Simulation summary

NiZrSnS3 in Cmcm
functional: r2SCAN+rVV10
elastic constant (C44): 11.8 GPa
elastic constant (C55): 32.5 GPa
elastic constant (C66): 25.9 GPa

ZnH2Se2O8 in P21/c
functional: r²SCAN
elastic constant (C44): 18.0 GPa
elastic constant (C55): 16.5 GPa
elastic constant (C66): 27.2 GPa
elastic constant (C15): -0.6 GPa
elastic constant (C25): 2.6 GPa
elastic constant (C35): -2.5 GPa

monoclinic Sb2 Se1 in C2/m
functional: r2SCAN+rVV10
elastic constant (C46): 17.4 GPa

orthorhombic Ge1 Pt1 Sm1 in Pnma
functional: r²SCAN
elastic constant (C44): 73.3 GPa
elastic constant (C55): 61.5 GPa
elastic constant (C66): 48.1 GPa

rhombohedral Ba1 Cu1 Ir1 Rh1 in R3m
functional: r²SCAN
elastic constant (C11): 237 GPa
elastic constant (C12): 93.6 GPa
elastic constant (C13): 19.0 GPa
elastic constant (C33): 125 GPa
elastic constant (C44): 8.7 GPa
elastic constant (C14): 5.3 GPa

tetragonal Ag12 Sn3 Zn1 in P4/mmm
functional: r²SCAN
elastic constant (C11): 111 GPa
elastic constant (C12): 75.5 GPa
elastic constant (C13): 86.3 GPa
elastic constant (C33): 104 GPa
elastic constant (C44): 34.2 GPa
elastic constant (C66): 27.8 GPa

orthorhombic Bi1 Mg1 Sb1 Sr2 in Cmc21
functional: r2SCAN+rVV10
elastic constant (C11): 78.2 GPa
elastic constant (C12): 25.3 GPa
elastic constant (C13): 24.0 GPa
elastic constant (C22): 57.6 GPa
elastic constant (C23): 21.9 GPa
elastic constant (C33): 38.0 GPa

La2MgSb4 in P-4m2
functional: r2SCAN+rVV10
elastic constant (C11): 105 GPa
elastic constant (C12): 50.7 GPa
elastic constant (C13): 34.6 GPa
elastic constant (C33): 67.3 GPa
elastic constant (C44): 27.1 GPa
elastic constant (C66): 49.9 GPa

Ba4YMo3O12 in Immm
functional: r2SCAN+U
elastic constant (C44): 79.0 GPa
elastic constant (C55): 74.6 GPa
elastic constant (C66): 71.0 GPa

orthorhombic Bi1 La1 Si1 in Cmcm
functional: r2SCAN+rVV10
elastic constant (C44): 9.6 GPa
elastic constant (C55): 52.8 GPa
elastic constant (C66): 4.7 GPa

orthorhombic Ca1 Rh1 Sr3 in C2221
functional: r2SCAN+rVV10
elastic constant (C44): 6.4 GPa
elastic constant (C55): 12.0 GPa
elastic constant (C66): 7.4 GPa

tetragonal Cu1 Ge1 In1 Se4 in I-4
functional: r2SCAN+rVV10 and r2SCAN
elastic constant (C11): 58.5 GPa
elastic constant (C12): 23.4 GPa
elastic constant (C13): 35.8 GPa
elastic constant (C33): 57.6 GPa
elastic constant (C44): 31.6 GPa
elastic constant (C66): 22.6 GPa

tetragonal As2 Cd1 in I4122
functional: r2SCAN+rVV10
elastic constant (C11): 54.3 GPa
elastic constant (C12): 42.5 GPa
elastic constant (C13): 37.4 GPa
elastic constant (C33): 96.4 GPa
elastic constant (C44): 35.2 GPa
elastic constant (C66): 35.7 GPa

hexagonal Nb1 S2 Sn1 in P63/mmc
functional: r²SCAN
elastic constant (C11): 154 GPa
elastic constant (C12): 51.8 GPa
elastic constant (C13): 21.4 GPa
elastic constant (C33): 190 GPa
elastic constant (C44): 11.9 GPa

tetragonal Cr3 Ga1 N1 in P-4m2
functional: r²SCAN
elastic constant (C11): 244 GPa
elastic constant (C12): 64.4 GPa
elastic constant (C13): 66.5 GPa
elastic constant (C33): 271 GPa
elastic constant (C44): 56.0 GPa
elastic constant (C66): 51.5 GPa

monoclinic Ca3 Mg7 Zn4 in C2/m
functional: r²SCAN
elastic constant (C11): 61.4 GPa
elastic constant (C12): 35.9 GPa
elastic constant (C13): 20.5 GPa
elastic constant (C22): 52.0 GPa
elastic constant (C23): 37.0 GPa
elastic constant (C33): 59.0 GPa

hexagonal Sn6 V6 Zr1 in P6/mmm
functional: r²SCAN
elastic constant (C11): 225 GPa
elastic constant (C12): 52.9 GPa
elastic constant (C13): 47.5 GPa
elastic constant (C33): 255 GPa
elastic constant (C44): 81.1 GPa

hexagonal H3 Y1 in P63cm
functional: r²SCAN
elastic constant (C11): 190 GPa
elastic constant (C12): 53.2 GPa
elastic constant (C13): 19.5 GPa
elastic constant (C33): 173 GPa
elastic constant (C44): 40.7 GPa

SrAg6In4 in P-6
functional: r²SCAN
elastic constant (C11): 85.6 GPa
elastic constant (C12): 68.6 GPa
elastic constant (C13): 46.4 GPa
elastic constant (C33): 108 GPa
elastic constant (C44): 22.7 GPa

La5Ga in C2/m
functional: r²SCAN
elastic constant (C11): 39.9 GPa
elastic constant (C12): 15.8 GPa
elastic constant (C13): 20.1 GPa
elastic constant (C22): 53.2 GPa
elastic constant (C23): 22.2 GPa
elastic constant (C33): 43.5 GPa

orthorhombic Au1 O3 Sr2 in Immm
functional: r²SCAN
elastic constant (C11): 129 GPa
elastic constant (C12): 22.4 GPa
elastic constant (C13): 50.8 GPa
elastic constant (C22): 217 GPa
elastic constant (C23): 95.5 GPa
elastic constant (C33): 263 GPa

orthorhombic Ga1 La1 O1 S2 in Pca21
functional: r²SCAN
elastic constant (C11): 116 GPa
elastic constant (C12): 40.4 GPa
elastic constant (C13): 24.7 GPa
elastic constant (C22): 87.9 GPa
elastic constant (C23): 39.4 GPa
elastic constant (C33): 139 GPa

monoclinic Al5 Fe3 O12 in C2/m
functional: r2SCAN+U
elastic constant (C11): 339 GPa
elastic constant (C12): 136 GPa
elastic constant (C13): 116 GPa
elastic constant (C22): 363 GPa
elastic constant (C23): 112 GPa
elastic constant (C33): 335 GPa

pseudobrookite-type Ga2TiO5
functional: r²SCAN
elastic constant (C44): 69.2 GPa
elastic constant (C55): 112 GPa
elastic constant (C66): 57.0 GPa